Simulation summary

r2SCAN+U run on Ta2MnCa2O8 (C2/c, No. 15) finished: hole effective mass perpendicular to the ab plane = 4.2 m0, hole effective mass along the a axis = 48 m0